{"compound": "Fe2Al3Si", "space_group": "Fd-3m", "method": "r2SCAN", "modulus of rigidity [GPa]": 94, "tensile modulus [GPa]": 229}
{"compound": "Ho2GeI2", "space_group": "#166", "method": "r²SCAN+rVV10", "effective mass of electrons [mₑ]": 0.35}
{"compound": "MoSbOF9 (10-1) surface", "space_group": "#14", "system": "terminated by O over F, F (out of SbF2), Mo, 2 F, F, F, F, F, O, SbF (out of SbF2), F, SbF2 and Mo", "method": "r²SCAN+rVV10", "surface energy per unit area [J m-2]": 0.19}
{"compound": "CaAl2SiO6", "space_group": "#5", "method": "r2SCAN", "remark": "signs depend on the cell's orientation", "d22 (SHG) [pm/V]": -0.49, "d23 (SHG) [pm/V]": 0.34, "d16 (SHG) [pm/V]": 0.03, "d14 (SHG) [pm/V]": 0.02}